DFT results

Calculations on a Cl dopant on a S site in cubic ordered Mg$_{0.75}$Zn$_{0.25}$S (P$\bar{4}$3m) (substituted fraction x = 1/16) with DFT-r2SCAN yield a lattice parameter a of 5.631 Å, a ⟨d⟩ from the doped site to its 4 NNs of 2.656 Å and a ΔV$_{atom}$/V$_{atom}$ of 1.981 %. Calculations on ZnTe (F-43m) with DFT-r2SCAN yield a lattice parameter a of 6.114 Å, a density of 5.609 g/cm³, a mean nearest-neighbor separation of 2.647 Å and a mean Zn–neighbor distance (4 nearest neighbors) of 2.647 Å. Experiment gives it a = 6.104 Å (zincblende, 298 K) and a density of 5.72 g/cm³ (cubic, 298 K).